Calculated properties

SrAg2GaSi (space group I4mm, No. 107)
functional: SevenNet-0 (machine-learned potential)
cell volume (Z = 2): 216.2 Å³

Sc3GaN4 (space group Pmmm, No. 47)
functional: PBEsol
cell volume: 86.12 Å³
number of formula units Z: 1

Mg4CdZnTe2Se4 (space group P21)
functional: r²SCAN+rVV10
cell volume: 667.2 Å³
number of formula units Z: 2

V7SbO12 (space group C2/m, No. 12)
functional: PBE+U
cell volume: 439.6 Å³
number of formula units Z: 2

Gd3NiSb3 (space group Imm2, No. 44)
functional: r2SCAN
cell volume (Z = 2): 378.0 Å³
volume per atom: 27.00 Å³

C4H12Cl2PtS2 (space group P21/c, No. 14)
functional: PET-MAD-S 1.6+D3(BJ) (machine-learned potential)
cell volume: 470.8 Å³
number of formula units Z: 2
volume per atom: 11.21 Å³

TlRaCl3 (space group Pnma, No. 62)
functional: r2SCAN
cell volume (20 atoms): 685.4 Å³
volume per atom: 34.27 Å³

Zn3As2 (zinc arsenide) (space group P42/nmc, No. 137)
functional: r²SCAN+rVV10
cell volume (10 atoms): 198.3 Å³

CdS (cadmium sulphide) (space group P63mc, No. 186)
functional: PBE
cell volume: 207.1 Å³
number of formula units Z: 4

ScIrRhSi2 (space group I-4m2, No. 119)
functional: HSE06
cell volume: 153.7 Å³
number of atoms in the cell: 10

wurtzite-derived magnesium germanium nitride
functional: r²SCAN+rVV10
cell volume: 187.0 Å³
number of formula units Z: 4

RbLaCdO3 (space group P21/m)
functional: r2SCAN
cell volume: 238.3 Å³
number of formula units Z: 2

RaBaCu4As4 (space group Cmmm)
functional: r2SCAN
cell volume (Z = 2): 429.2 Å³
volume per atom: 21.46 Å³

BaCaSnBiO6 (space group F-43m, No. 216)
functional: PBEsol
cell volume (Z = 4): 597.5 Å³

Ca2HfZrSb4 (space group P2/m)
functional: PBEsol
cell volume: 215.8 Å³
number of formula units Z: 1

HgClI (space group P-4m2, No. 115)
functional: PET-MAD-S 1.6+D3(BJ) (machine-learned potential)
cell volume: 202.7 Å³
number of atoms in the cell: 6

Ir4As4TeSe3 (space group R3, No. 146)
functional: PBEsol
cell volume (hexagonal axes): 649.6 Å³
number of formula units Z: 3

scheelite-type lead(II) molybdate
functional: PBEsol
cell volume: 351.7 Å³
number of atoms in the cell: 24

Li2As7Te12 (space group C2/m, No. 12)
functional: r2SCAN
cell volume: 1164 Å³
number of formula units Z: 2

Ti3VTe6 (space group R-3)
functional: PET-OMat-S (machine-learned potential)
cell volume (hexagonal axes, Z = 3): 749.7 Å³

Pb2(BO3)I (space group P321, No. 150)
functional: r2SCAN
cell volume (Z = 1): 159.7 Å³
volume per atom: 22.81 Å³

W2MoMn3B4 (space group Amm2, No. 38)
functional: r2SCAN
cell volume: 205.2 Å³
number of atoms in the cell: 20

InSeS (space group P21/c, No. 14)
functional: r2SCAN
cell volume (12 atoms): 318.5 Å³

Cs2ZrClBr5 (space group I4mm, No. 107)
functional: r2SCAN
cell volume: 650.8 Å³
number of formula units Z: 2